DFT results

r2SCAN predicts that La₃AuSn₃ (C2/m) has a formation energy of -0.91 eV/atom.
r2SCAN gives LaAuAl₄Si₂ (R3̄m) a formation energy of -0.48 eV/atom.
r2SCAN gives a random solid solution of Mg₀.₆₃₃Pt₀.₃₆₇S (Fm3̄m) (remark: The cell didn't keep the structure that is given, since its atoms moved up to 2.1 Å from their sites and it was strained by 6%, so its values are those of a distorted form) a formation energy of -1.03 eV/atom.
r2SCAN+rVV10 gives LaCuTe₂ (P4̄2₁m) a formation energy of -1.00 eV/atom.
r2SCAN+D4 predicts that delta-AuSn has a formation energy of -0.13 eV/atom. Experiment gives AuSn (P63/mmc) a formation enthalpy of -30.5 kJ/mol, or -0.158 eV/atom (hexagonal, 298 K).
revPBE predicts that LiBO₂ (P2₁/c) has a formation energy of -2.28 eV/atom. As measured, it has a formation enthalpy of -1019.2 kJ/mol, or -2.6409 eV/atom (298.15 K).
r2SCANh gives CuFe(BO₃)₂ (R3̄) a formation energy of -1.88 eV/atom.
PET-MAD-S 1.6 (machine-learned potential) predicts that LaHg₂Al (Fm3̄m) has a formation energy of -0.40 eV/atom.
r2SCAN predicts that TiNbCo₅Al (Pmm2) has a formation energy of -0.18 eV/atom.
r2SCAN+rVV10 gives Ag₂CdSiTeSe₃ (Cm) a formation energy of -0.34 eV/atom.
r2SCAN predicts that ZrCoRuAl (F4̄3m) has a formation energy of -0.62 eV/atom.
SevenNet-0 (machine-learned potential) gives Cu₂ZnGeTe₂S₂ (Fmm2) a formation energy of -0.30 eV/atom.
LDA predicts that WHfS₂Te₂ (P3̄m1) (remark: doubtful: it includes the strain energy of another functional's geometry) has a formation energy of -0.68 eV/atom.
rev-vdW-DF2 gives BaSr₂S₃ (C2/c) a formation energy of -2.33 eV/atom.
r2SCAN predicts that YCoIn₂ (Cmcm) has a formation energy of -0.33 eV/atom.
PET-OMat-S (machine-learned potential) gives PbCdSn₂S₄ (C2/m) a formation energy of -0.47 eV/atom.